Computed values

Compound & Space group & Method & Remark & Result \\
\hline
monoclinic Bi4La2O9 & C2 & r²SCAN & signs depend on the cell's orientation & linear EO (Pockels) coefficient r43 6.83 pm/V; linear EO (Pockels) coefficient r22 4.18 pm/V; linear EO (Pockels) coefficient r63 -2.45 pm/V; linear EO (Pockels) coefficient r32 2.25 pm/V; linear EO (Pockels) coefficient r61 1.64 pm/V; linear EO (Pockels) coefficient r12 1.40 pm/V \\
AgNO3 & R3c & r²SCAN & signs depend on the cell's orientation & linear EO (Pockels) coefficient r13 8.17 pm/V; linear EO (Pockels) coefficient r33 3.08 pm/V; linear EO (Pockels) coefficient r51 -2.76 pm/V; linear EO (Pockels) coefficient r22 2.19 pm/V \\